First-principles data

According to DFT-r2SCAN, the (01-12) face of rhombohedral TaZrN3 (#161) has a surface energy per unit area of 1.7 J/m².